First-principles data

CsMnI3 [P63/mmc] was studied in r2SCAN+U+rVV10 and HSE06, where its ω$_{LO}$,max equals 179 cm-1.
O3-NaScO$_2$ was studied in r2SCAN meta-GGA, where its ω$_{LO}$,max equals 659 cm-1.
Within r2SCAN and HSE06, La$_3$AlVS$_7$ [P6$_3$] is found to have an ω$_{LO}$,max of 490 cm-1.
Cu2GaAlSe2S2 [C2] was studied in r2SCAN meta-GGA, where its ω$_{LO}$,max equals 441 cm-1.
Within r2SCAN meta-GGA, BaMgTe$_2$O$_7$ [Ama2] is found to have an ω$_{LO}$,max of 813 cm-1.
BaV$_4$O$_9$ [P2/c] was studied in r2SCAN+U and PBEsol+U, where its ω$_{LO}$,max equals 1001 cm-1.
Within r2SCAN and r2SCAN+rVV10, CdGaSbSe [R3m] is found to have an ω$_{LO}$,max of 247 cm-1.
Within r2SCAN+U and HSE06, FeSn(PO$_4$)$_2$ [P2$_1$/m] is found to have an ω$_{LO}$,max of 1277 cm-1.
RuSbAs [Pmn2$_1$] was studied in r2SCAN meta-GGA, where its ω$_{LO}$,max equals 298 cm-1.
strontium hydride chloride (SrHCl) [P4/nmm] was studied in r2SCAN meta-GGA, where its ω$_{LO}$,max equals 1075 cm-1.